Simulation summary

compound & symmetry & method & result \\
\hline
Ti3Ge & Cmcm & r²SCAN & shear elastic modulus 58.6 GPa; Young modulus 153 GPa; lateral contraction ratio ν 0.30; mass density 5.60 g/cc; bulk modulus (K) 127 GPa \\
Co2Pt & Immm & r²SCAN & electric field gradient V$_{zz}$ at Co 1.22 ×10²¹ V/m²; size of the Co NMR quadrupolar coupling C$_Q$ 12.4 MHz; highest zero-field quadrupole resonance frequency of the Co nuclei 2.57 MHz \\